DFT results

According to r²SCAN+rVV10, the monoclinic Zn₂V₂O₇(021)/orthorhombic Sr₂Ge(001) interface has a work of separation of 1.73 J m⁻², a shortest distance across the interface of 1.95 Å and an interface dipole potential step ΔV of 3.07 eV.
At the r2SCAN meta-GGA level, Pd₅Cu₂Sn (I4/mmm) shows a density of states at the Fermi energy including spin-orbit interaction of 0.39 per eV per atom.
According to r²SCAN+U, CaCuIrO₅ (P1̄) has an EFG tensor eigenvalue Vzz for Ca of -1.99 ×10²¹ V/m², a ηQ(Ca) of 0.70, an absolute value of the nuclear quadrupole coupling constant of calcium of 1.96 MHz, a highest nuclear quadrupole resonance frequency of calcium of 0.399 MHz, an EFG tensor eigenvalue Vzz for Cu of -14.6 ×10²¹ V/m² and a ηQ(Cu) of 0.25.
According to r²SCAN+SOC, Sc(NH₃)(NH₂)F₂ (P2₁/c) has a band gap Eg including spin-orbit coupling (r2SCAN) of 5.45 eV.
At the HSE06 hybrid DFT level, CsZnAs (C2/m) shows an average electron effective mass of 0.22 m_0.
At the r2SCAN meta-GGA level, PbHfGeO5 (C2/c) shows an EFG tensor eigenvalue Vzz for Ge of 2.31 ×10²¹ V/m², a ηQ(Ge) of 0.12, an absolute value of the nuclear quadrupole coupling constant of germanium of 10.9 MHz and a highest nuclear quadrupole resonance frequency of germanium of 1.82 MHz.
According to r2SCAN meta-GGA, LiC6 (P6/mmm) has an atomic volume of 8.4 Å³/atom.
At the PBEsol+DMFT at 600 K with a fixed double counting, paramagnetic level, Co₂₁Ge₂B₆ (Fm3̄m) shows an Eg (DMFT, paramagnetic) of 0.0 eV, a DMFT mass enhancement of 1.75, a DMFT Sommerfeld coefficient Cel/T per formula unit of 231.7 mJ/(mol K²), a largest equal-time local moment along one axis in DMFT of 1.60 μB and a largest screened local moment along one axis from paramagnetic DMFT of 0.58 μB.
At the HSE06 hybrid DFT level, B₈AsP (R3m) shows a theoretical electronic band gap of 2.46 eV.
At the r2SCAN meta-GGA level, Cs₄ZnSb₂ (R3̄m) shows a ρ_calc of 3.729 g/cc, a mean nearest-neighbour (NN) spacing of 3.288 Å, an a-axis lattice constant of 6.525 Å, a c-axis lattice parameter of 30.45 Å and a first-shell ⟨d⟩ at the Cs site of 4.281 Å.
According to r2SCAN meta-GGA, Cs₃NpO₄(OH)₂·3H₂O (C2/c) has an rms displacement u_rms of Cs along [100] at T = 298 K of 0.154 Å, a square root of the b-axis mean-square displacement of Cs at 298 K of 0.148 Å, a r.m.s. amplitude of thermal vibration of Cs along the c-axis at T = 298 K of 0.153 Å, an rms displacement u_rms of Np along [100] at T = 298 K of 0.113 Å, a square root of the b-axis mean-square displacement of Np at 298 K of 0.113 Å and a r.m.s. amplitude of thermal vibration of Np along the c-axis at T = 298 K of 0.107 Å.
According to r²SCAN+rVV10, Cs2CaEuBi2 (P-4m2) has a theoretical minimum vertical gap between the valence and conduction bands of 0.34 eV and a theoretical band gap including spin-orbit coupling of 0.11 eV.
According to r2SCAN meta-GGA, monoclinic GaAlO₃ has an rms displacement u_rms of O along [100] at T = 298 K of 0.068 Å, a square root of the b-axis mean-square displacement of O at 298 K of 0.064 Å and a r.m.s. amplitude of thermal vibration of O along the c-axis at T = 298 K of 0.070 Å.
According to r²SCAN+rVV10, BeTe (beryllium telluride) (P4₂/mnm) has an E − EZB of 76.59 meV atom⁻¹.
According to r2SCAN meta-GGA, RuP3O9 (C2/c) has a Δa/a (%) per 1% ΔV/V of 0.37, a relative change in lattice constant b (%) for a volume expansion of 1% of 0.14 and a percentage change in lattice constant c for a volume change of 1% of 0.48.
At the HSE06 hybrid DFT level, C₁₂H₁₆N₆Zn (Fddd) shows a theoretical minimum vertical gap between the valence and conduction bands of 4.13 eV and a theoretical band gap including spin-orbit coupling of 4.12 eV.
According to DFT-LDA, Al_{Sn} in Cd₂HfSnO₆ (R3) (1-in-4 replacement) (remark: doubtful: the moment doesn't fit the electron count, so bands are partly filled on this k-mesh) has a total magnetization of the cell of 0.778 μB and a largest local magnetic moment (spin contribution) of 0.083 μB.
According to a dielectric-dependent hybrid+SOC, the interface of SrHfO₃ with BiInO₃ on a (001) BiInO₃ substrate has a valence-band offset (SrHfO₃ minus BiInO₃) of -1.126 eV, a theoretical bandgap of SrHfO₃ of 6.436 eV and a theoretical bandgap of BiInO₃ of 3.432 eV.
According to HSE06 hybrid DFT, Pd₈In₂Te (P4/mmm) has a theoretical electronic band gap of 0.00 eV.
According to GAM, Yb₃InC (Pm3̄m) (uniaxially strained by -1% along [111]) (remark: 4f levels left out) has a theoretical electronic band gap of 0.00 eV.
At the r²SCAN+rVV10 level, the cubic CoAl(111)/orthorhombic CaH₂(001) interface shows a shortest distance across the interface of 1.56 Å and an interface dipole potential step ΔV of 2.15 eV.
According to r²SCAN+rVV10, a (0001) slab of Tl₄P₂O₇ (thallium diphosphate) (P3̄m1) has a surface χ (semilocal DFT) of 2.59 eV and a VBM depth below vacuum (semi-local functional) of 5.67 eV.
At the MACE-MPA-0 (machine-learned potential) level, TaCu₅ (P6̄2m) (remark: without LO-TO splitting) shows a highest phonon wavenumber at q = 0 (without LO–TO splitting) of 210 1/cm.
According to r2SCAN meta-GGA, BaZnF₄ (barium zinc fluoride) (Cmc2₁) has a Δa/a (%) per 1% ΔV/V of 0.04, a relative change in lattice constant b (%) for a volume expansion of 1% of 0.53 and a percentage change in lattice constant c for a volume change of 1% of 0.42.